First-principles data

[DFT (r2SCAN)] Al4BeNb12BC6 (#174): unit cell volume (Z = 1) = 336.0 Å³
[r2SCAN+rVV10] C8H6N4OS (P-1): unit cell volume = 422.0 Å³, number of atoms in the cell = 40
[DFT (LDA)] SnAu (#191) (remark: doubtful: it relaxed to a cell whose proportions differ from the given one's by over 8%): unit cell volume (6 atoms) = 138.1 Å³, volume per atom = 23.02 Å³
[r2SCAN+U] CoSrO3 (#166): unit cell volume (hexagonal axes, 15 atoms) = 168.3 Å³